Calculated properties

| compound | space group | theory | remark | result |
|---|---|---|---|---|
| BaCaHfTiO6 | I-4 | MACE-MPA-0 (machine-learned potential) | - | conventional cell volume 263.6 Å³; number of atoms in the cell 20 |
| rhombohedral LiSbO3 (lithium metaantimonate) | R3c, No. 161 | HSE06 | - | conventional cell volume (hexagonal axes) 305.1 Å³; number of formula units Z 6 |
| trigonal FePb2C6N6 | P-3, No. 147 | rVV10 | - | conventional cell volume 244.1 Å³; number of atoms in the cell 15; volume per atom 16.27 Å³ |
| tetragonal LaSc5Zn4 | P4/mmm, No. 123 | PBEsol | - | conventional cell volume 201.1 Å³; number of atoms in the cell 10 |
| tetragonal TaRuN | P4/nmm, No. 129 | PBEsol | - | conventional cell volume (Z = 2) 70.73 Å³ |
| monoclinic In2Sb2TeS5 | Cm, No. 8 | r2SCAN+D3(BJ)-ATM | - | conventional cell volume 506.7 Å³; number of formula units Z 2; volume per atom 25.33 Å³ |
| monoclinic Ba2IrO4 | P21/c, No. 14 | r2SCAN | - | conventional cell volume 511.6 Å³; number of atoms in the cell 28 |
| tetragonal lead(II) titanate | P4mm, No. 99 | PBE | doubtful: it relaxed to a cell whose proportions differ from the given one's by over 8% | conventional cell volume (5 atoms) 70.29 Å³ |
| trigonal CdZnSeTe | P3m1, No. 156 | Stillinger-Weber (force field) | - | conventional cell volume 111.3 Å³; number of formula units Z 1 |
| face-centered cubic gold | - | EAM (force field) | - | conventional cell volume 67.92 Å³; number of atoms in the cell 4; volume per atom 16.98 Å³ |
| cubic HfFe2 | Fd-3m, No. 227 | PBE | - | conventional cell volume 340.2 Å³; number of formula units Z 8; volume per atom 14.18 Å³ |
| tetragonal Al2N | I41/amd, No. 141 | PBEsol | - | conventional cell volume 137.1 Å³; number of atoms in the cell 12 |
| Na3SbS4 | I-43m | r2SCAN | - | conventional cell volume 369.7 Å³; number of atoms in the cell 16 |
| trigonal ordered Hf0.5Zr1.5In | P-3m1, No. 164 | r2SCAN | - | conventional cell volume 133.0 Å³; number of atoms in the cell 6 |
| Co3IrNi4 | P4/mmm | PBEsol | - | conventional cell volume 87.95 Å³; number of atoms in the cell 8; volume per atom 10.99 Å³ |
| Pb2HfTiO6 | Pmm2 | PBE | - | conventional cell volume 138.4 Å³; number of formula units Z 1 |